Simulation summary

Task: estimate the r²SCAN + spin-orbit coupling result for monoclinic Sr$_{4}$SnI$_{4}$ (space group C2/m, #12).
Answer: band gap E$_{g}$ including spin-orbit coupling (r2SCAN) 0.45 eV

Task: estimate the r²SCAN + spin-orbit coupling result for triclinic In$_{2}$SiS$_{3}$ (space group P-1, #2).
Answer: band gap E$_{g}$ including spin-orbit coupling (r2SCAN) 1.51 eV